First-principles data

When rhombohedral Na$_{3}$(BH$_{4}$)$_{2}$ in No. 166 is calculated with r²SCAN, the unit cell volume (hexagonal axes) is 470.3 Å³, the number of formula units Z is 3 and the volume per atom is 12.06 Å³.
We ran PET-OMat-S+D3(BJ) (machine-learned potential) on triclinic C$_{14}$H$_{12}$Cl$_{6}$Si$_{2}$ in No. 2 and found that its unit cell volume is 451.2 Å³ and its number of atoms in the cell is 34.
We ran r²SCAN on tetragonal BeF$_{6}$ in No. 139 and found that its unit cell volume (Z = 2) is 200.3 Å³.
When tetragonal aluminium niobate in No. 88 is calculated with MACE-MPA-0 (machine-learned potential), the unit cell volume is 242.8 Å³, the number of atoms in the cell is 24 and the volume per atom is 10.12 Å³.